According to r²SCAN, celsian (Al₂BaO₈Si₂) has a Cv (T = 50 K) of 39 J/(mol K), a Cv (T = 100 K) of 88 J/(mol K), a Cv (T = 200 K) of 161 J/(mol K), a Cv (T = 298 K) of 211 J/(mol K), a Cv (T = 600 K) of 281 J/(mol K) and a Cv (T = 1000 K) of 307 J/(mol K).